{"compound": "bcc copper", "method": "PET-MAD-S 1.6 (machine-learned potential)", "volume of the conventional unit cell (2 atoms) [Å³]": 22.94}
{"compound": "Ga7PSb6", "space_group": "I-4m2", "method": "r²SCAN+SOC", "volume of the conventional unit cell [Å³]": 769.9, "number of atoms in the cell": 28, "volume per atom [Å³]": 27.50}
{"compound": "LaYAl2O6", "space_group": "R32", "method": "MACE-MPA-0 (machine-learned potential)", "volume of the conventional unit cell (hexagonal axes, 30 atoms) [Å³]": 324.5}
{"compound": "RuIn3", "space_group": "P4_2/mnm", "method": "HSE06", "volume of the conventional unit cell [Å³]": 357.0, "number of formula units Z": 4}